DFT results

| Crystal | Space group | Functional | Result |
|---|---|---|---|
| SrIrGa3 | Cmcm | r2SCAN | orbital-resolved DOS at EF for Sr 4d (eV⁻¹ per Sr atom) 0.41; orbital-resolved DOS at EF for Ir 5d (eV⁻¹ per Ir atom) 0.53; orbital-resolved DOS at EF for Ga 4s (eV⁻¹ per Ga atom) 0.040; orbital-resolved DOS at EF for Ga 4p (eV⁻¹ per Ga atom) 0.35 |
| RbZnMoF6 | #74 | r2SCAN+U | E_hull 5 meV per atom; calculated density 4.00 g/cm3 |
| L21 Ni2MnSb | - | r2SCAN | CIELAB lightness L* 71; colour parameter a* -3; CIELAB yellow-blue coordinate b* -5; C*ab 6 |
| Sc4Ni3In | #166 | r2SCAN+rVV10 | atomic volume 17 Å^3/atom |